Formula	Space group	System	Method	Remark	Surface energy σ [J/m^2]
K2SnO3	Pnma	(011) surface	r²SCAN	-	0.44
LaScNi2Sn2	P-3m1	(10-10) surface, 15.3 Å film	PBEsol	-	1.72
(001) LaIr₄B₄ surface	P4₂/n, tetragonal	7.9 Å thin film	PBEsol	-	2.29
(415̄6) LiMg₈Au₆ surface	R3̄, rhombohedral	-	r²SCAN	-	0.91
(001) Cu₄ZnGa₂GeS₈ surface	P4̄2m, tetragonal	-	r2SCAN+rVV10	-	0.65
(100) MgCu₄In surface	F4̄3m, cubic	-	r²SCAN	-	1.31
(0001) Ir₁₁Pt₂HgSn₁₂Bi₂ surface	R3̄m, rhombohedral	differently terminated	r²SCAN	-	0.32
CaMg5As4	P-3m1	(0001) surface, ending in half a plane of Mg over As	r²SCAN	-	0.57
(101̄7) MgFe₂PtO₆ surface	R3, rhombohedral	-	r2SCAN+U	may be polar	1.68
(011̄3) SrSnTe₂ surface	P3̄m1, trigonal	-	r²SCAN	-	0.26
RuIr3	Pm-3m	(111) surface, 6.6 Å film	TM	doubtful: it includes the strain energy of another functional's geometry	2.99
(100) IrGe surface	Pnma, orthorhombic	11.1 Å thin film	SOGGA	doubtful: it includes the strain energy of another functional's geometry	2.47
YCu2Te3	C2/m	(10-1) surface	r2SCAN+rVV10	-	0.39
(101̄) double perovskite bismuth nickel manganese oxide surface	P2₁/c, monoclinic	outermost layer half a plane of O, subsurface half a plane of O, O, Bi₂NiMn, O, 2 O, 2 O and O	r2SCAN+U	-	0.94
(213) In₄As₃Te surface	I4̄2m, tetragonal	-	r2SCAN+rVV10	-	0.47
(010) BiAlTe₃ surface	P2₁/m, monoclinic	12.4 Å thin film	r²SCAN	-	0.18
potassium ferrate(V)	Pnma, orthorhombic	(001) slab, outermost layer K₂O, subsurface O	r2SCAN+U	-	0.39
TaPd2Cu	P4/mmm	(110) surface, 8.0 Å film	r2SCAN+SOC	-	2.09
(100) zincblende manganese monotelluride surface	-	-	r²SCAN	may be polar	1.40
(112̄0) wurtzite aluminium arsenide surface	P6₃mc, hexagonal	10.0 Å thin film	r²SCAN	-	0.79
(111) Cs₄(OCN)Cl₃ surface	I4mm, tetragonal	-	r²SCAN	-	0.16
(112) scheelite-type yttrium vanadate surface	I4₁/a, tetragonal	outermost layer O, subsurface O	r²SCAN	-	1.03
(111) Mg₆Ga₂N surface	P4/mmm, tetragonal	-	r²SCAN	-	0.89
(110) Ta₅Rh₄Pt surface	P4/mmm, tetragonal	6.0 Å thin film	PBEsol	-	2.87